Simulation summary

According to r2SCAN, RaSnCl3F3 (P1) has an avg. NN distance (Cl) of 2.424 Å.